DFT results

Q: What does GFN1-xTB (tight binding) give for SnSi5Ge6 (Pm)?
A: The volume of the conventional unit cell (Z = 1) is 285.5 Å³ and the volume per atom is 23.79 Å³.

Task: estimate the SevenNet-l3i5 (machine-learned potential) result for Cs1 Sc1 Te2 (R-3m).
Answer: volume of the conventional unit cell (hexagonal axes, Z = 3) 445.7 Å³

Q: What does r²SCAN give for Pd1 S2 V1 (P6<sub>3</sub>/mmc)?
A: The volume of the conventional unit cell (Z = 2) is 127.3 Å³ and the volume per atom is 15.91 Å³.

Task: estimate the GGA-PBEsol result for FeSb2O6 (P312).
Answer: volume of the conventional unit cell 103.1 Å³ and number of atoms in the cell 9

Q: What does PET-OMat-S (machine-learned potential) give for Ga2 P1 Sb1 (R-3m)?
A: The volume of the conventional unit cell (hexagonal axes) is 248.3 Å³ and the number of formula units Z is 3.

Task: estimate the r²SCAN result for C16 Nb7 Sr1 Zr8 (P-1).
Answer: volume of the conventional unit cell 398.7 Å³, number of formula units Z 1 and volume per atom 12.46 Å³

Q: What does GGA-PBE give for Pd6Si2Ge (P-6)?
A: The volume of the conventional unit cell is 133.2 Å³ and the number of formula units Z is 1.

Task: estimate the PET-OMat-S (machine-learned potential) result for NaAgBr2 (R-3m).
Answer: volume of the conventional unit cell (hexagonal axes) 314.8 Å³ and number of atoms in the cell 12

Task: estimate the PET-OMat-S (machine-learned potential) result for Zn4SnGeSi2N8 (P1).
Answer: volume of the conventional unit cell 186.4 Å³ and number of formula units Z 1

Task: estimate the HISS result for Al1 Ru2 Sc3 (P4/mmm).
Answer: volume of the conventional unit cell 103.9 Å³ and number of atoms in the cell 6

Q: What does r²SCAN give for Ba1 P2 Ru2 (I4/mmm)?
A: The volume of the conventional unit cell is 199.3 Å³ and the number of formula units Z is 2.

Q: What does rev-vdW-DF2 give for 1T-ZrS<sub>2</sub> (P-3m1)?
A: The volume of the conventional unit cell is 67.38 Å³ and the number of formula units Z is 1.

Task: estimate the PET-OMat-S (machine-learned potential) result for Bi2 Ca1 (Cmcm).
Answer: volume of the conventional unit cell (Z = 4) 379.7 Å³ and volume per atom 31.65 Å³

Q: What does HSE06+D3 give for gamma-GaSe (R3m)?
A: The volume of the conventional unit cell (hexagonal axes) is 284.5 Å³ and the number of atoms in the cell is 12.

Q: What does GGA-PBEsol give for As2 Ca3 P1 (P-62m)?
A: The volume of the conventional unit cell is 298.2 Å³, the number of formula units Z is 2 and the volume per atom is 24.85 Å³.

Q: What does r²SCAN give for Cu1 Hf1 Rh1 Si2 (I-4m2)?
A: The volume of the conventional unit cell is 145.1 Å³, the number of atoms in the cell is 10 and the volume per atom is 14.51 Å³.